Simulation summary

Task: estimate the r2SCAN+U result for Bi₂Mg₈O₁₁ (P2, no. 3).
Answer: mass density 5.47 g/cm^3 and E_hull (compound itself excluded from the hull) 37 meV atom⁻¹

Task: estimate the r2SCAN+rVV10 result for La₃ZrO (Pm-3m, no. 221).
Answer: mass density 6.69 g/cm^3, E_hull (compound itself excluded from the hull) 87 meV atom⁻¹ and N(EF) 0.94 per eV per atom

Q: What does r2SCAN meta-GGA give for Pt₇Ag₅B₂ (P31m, no. 157)?
A: The mass density is 15.35 g/cm^3, the atomisation energy per atom is 4.90 eV/atom and the N(EF) is 0.32 per eV per atom.

Q: What does r2SCAN+rVV10 give for Ge3Si4P2S3 (C222)?
A: The mass density is 3.24 g/cm^3 and the atomisation energy per atom is 4.27 eV/atom.

Q: What does r2SCAN meta-GGA give for HfVTi2N4 (Cmmm)?
A: The mass density is 8.039 g/cm^3, the average distance from each atom to its closest neighbor is 2.126 Å, the cell parameter a is 6.028 Å, the length of lattice vector b is 8.569 Å, the unit cell dimension c is 3.049 Å and the mean V-site bond distance (CN = 6) is 2.109 Å.

Task: estimate the DFT (PBEsol) result for Ti₆GaSi (Pm-3, no. 200).
Answer: mass density 5.197 g/cm^3, average distance from each atom to its closest neighbor 2.552 Å, cell parameter a 4.973 Å and mean Ti-site bond distance (CN = 14) 2.890 Å

Q: What does r2SCAN meta-GGA give for Rb₂LuInI₆ (Fm-3m, no. 225)?
A: The mass density is 4.143 g/cm^3, the average distance from each atom to its closest neighbor is 3.289 Å, the cell parameter a is 12.51 Å and the average distance from Rb to its 12 nearest neighbors is 4.427 Å.

Q: What does r2SCAN+rVV10 give for FeTa2S6 (C2/m)?
A: The mass density is 5.85 g/cm^3.

Q: What does r2SCAN meta-GGA give for ZrNbIn (I4mm, no. 107)?
A: The mass density is 7.940 g/cm^3, the average distance from each atom to its closest neighbor is 2.982 Å, the cell parameter a is 3.600 Å, the unit cell dimension c is 9.646 Å and the mean Zr-site bond distance (CN = 14) is 3.214 Å.

Q: What does r2SCAN meta-GGA give for Au8Ge5P11 (P1)?
A: The mass density is 8.08 g/cm^3, the E_hull (compound itself excluded from the hull) is 51 meV atom⁻¹, the atomisation energy per atom is 3.62 eV/atom and the N(EF) is 0.24 per eV per atom.

Q: What does r2SCAN meta-GGA give for TTCP (tetracalcium diphosphate monoxide)?
A: The mass density is 3.09 g/cm^3, the E_hull (compound itself excluded from the hull) is 0 meV atom⁻¹ and the atomisation energy per atom is 5.86 eV/atom.
Measurements on it find a density of 3.05 g/cm³ (monoclinic).

Q: What does r2SCAN+rVV10 give for non-crystalline aluminum phosphorus silicon oxide (P/(Al+P+Si) = 0.12, Si/(Al+P+Si) = 0.1) (remark: a learned potential made the glass)?
A: The ρ is 2.90 g/cm^3.